Calculated properties

La4Mg3Co2 (P2/m) was studied in r2SCAN, where its Co–Co nearest-neighbor distance equals 2.38 Å, its La–Co nearest-neighbor distance equals 2.84 Å, its Mg–Mg nearest-neighbor distance equals 3.19 Å and its Mg–Co nearest-neighbor distance equals 3.21 Å.
Within r2SCAN with HSE06 band edges, the interface between Zr2Ag and c-BN (001) (remark: this method failed its lab check) is found to have a barrier height Φ_Bn of 2.91 eV and a barrier height Φ_Bp of 2.87 eV.
Within r2SCAN, ordered MgHf0.5Zr0.5 (P4mm) is found to have a n(Hf 5d) per atom summed over filled states of 3.2, a DOS-weighted average of E − E_F over occupied Hf 5d states of -1.56 eV, a n(Zr 4d) per atom summed over filled states of 3.3 and a DOS-weighted average of E − E_F over occupied Zr 4d states of -1.53 eV.
Within DD-RSH-CAM, Al on Mg's site in Mg3ZnS4 (P-43m) (remark: further charges may be stable) is found to have a (1+/1-) charge transition level above the VBM of 4.83 eV and a (1+/1-) charge transition level below the CBM of 0.28 eV.
Within HSE06, the (010) surface plane of MgB2C2 (Pnnm) (terminated by half a layer of Mg over BC, from the bulk band edges) is found to have a conduction band minimum below the vacuum level of 0.14 eV.
Within r2SCAN + spin-orbit coupling, mobile holes (h⁺) in CaLu2O4 (Fd-3m) (remark: The holes are so heavy that they may hop rather than move in bands, which the calculation assumes) is found to have a maximum PF/τ at 300 K of 10 ×10¹⁰ W/(m K² s), a maximum PF/τ at 600 K of 15 ×10¹⁰ W/(m K² s) and a maximum PF/τ at 900 K of 16 ×10¹⁰ W/(m K² s).
Within r2SCAN+U, ZnCoO3 (P-1) is found to have an antiferromagnetic ordering temperature of 28 K, a magnetic ordering temperature in the mean-field approximation of 45 K, a Curie-Weiss temperature θ_CW of -32 K, a magnon energy bandwidth of 28 meV, a fastest spin-wave speed of 8.9 km s⁻¹ and a slowest magnon speed of 2.7 km s⁻¹.
ZnInGaSe4 (I-4) was studied in r2SCAN and r2SCAN+rVV10, where its largest linear electro-optic coefficient equals 4.18 pm/V, its maximum n³r equals 76.3 pm/V and its maximum electro-optic figure of merit n³r/ε (ε along the field) equals 7.46 pm/V.
Within r2SCAN+rVV10, the (001) surface plane of ordered Cd0.5Zn0.5Sb (P212121) is found to have a surface energy per unit area of 0.48 J/m^2.
Within HSE06, Cs2MnCl4F2 (I4/mmm) is found to have a max abs(m) in Mn atomic spheres of 2.71 Bohr magnetons.
Pm2Br5 (P21/m) was studied in r2SCAN+rVV10, where its electron DOS mass m_de equals 1.9 m_0, its conduction-band effective DOS at 300 K equals 6.3e+19 per cm³, its energy distance to the next-lowest conduction band with the same spin orientation equals 0.00 eV, its hole effective mass equals 7.1 m_0, its m_h* (DOS) equals 8.5 m_0 and its N_v at 300 K equals 6.2e+20 per cm³.
Ti3VC3N (Amm2) was studied in PBEsol, where its formation energy per atom equals -1.09 eV/atom.
SrMg4Pt (Pmma) was studied in r2SCAN, where its spectral width of the hyperbolic regime equals 0.00 eV and its ⟨ε_2^inter⟩ (800–2500 nm) equals 39.
Within r2SCAN, the (100) surface of B2 ScAl (Pm-3m) (ending in Sc over Al) is found to have a work function φ of 3.38 eV.
Within MEAM (force field), PdCu4 (I4/m) (+2.25% uniaxial strain along [001]) is found to have a ΔE vs. the undeformed cell of 1.473 meV per atom and a σ_uniaxial (tensile > 0) of 1.813 GPa.
TlIn2Br2Cl (I4/mmm) was studied in r2SCAN + spin-orbit coupling, where its electronic band gap at the r2SCAN+SOC level equals 1.23 eV.
Ga2GeTe (R-3m) was studied in PET-OMat-S (machine-learned potential), where its formation energy per atom equals 0.00 eV/atom.
Within r2SCAN, Y2RuCu3Ga4 (P-4m2) is found to have an absorption cross section per unit volume of a small sphere in water from 400 to 700 nm of 21 μm²/μm³ and an absorption cross section per unit volume of a small sphere in water from 700 to 1350 nm of 4.7 μm²/μm³.
The (10-11) surface plane of Ni2HfSb (P63/mmc) (no spin) was studied in r2SCAN, where its surface energy per unit area equals 1.76 J/m^2.
Within r2SCAN, the (501) surface of Hf3Sn7O20 (P2/m) is found to have a surface ionization potential of 7.71 eV.
Within r2SCAN, CaScMgIn (F-43m) (remark: metallic, and in good metals electrons carry most of the heat) is found to have a carrier thermal conductivity at 300 K according to the Wiedemann–Franz law of 28 W/mK, a Pugh's ratio B/G of 1.58, a speed of sound (longitudinal) of 4.87 km s⁻¹, a transverse speed of sound of 2.85 km s⁻¹, a Debye sound velocity v_D of 3.16 km s⁻¹, a θ_Debye of 321 K and a minimum lattice thermal conductivity κ_min of 0.68 W/mK.
SrCu5Ga2 (Immm) was studied in r2SCAN, where its Cu–Cu nearest-neighbor distance equals 2.41 Å, its Cu–Ga nearest-neighbor distance equals 2.41 Å and its Sr–Ga nearest-neighbor distance equals 3.17 Å.
Cr2Rh2CoNi (Pm) was studied in WC, where its electronic density of states near the Fermi level (within about 0.2 eV) equals 1.140 states/eV per atom.
Within r2SCAN, Pt6CdAg3 (Pm) (+1.5% biaxial strain in the (010) plane) is found to have a lowest optical phonon frequency at Γ (imaginary shown as negative) of 31.43 cm-1.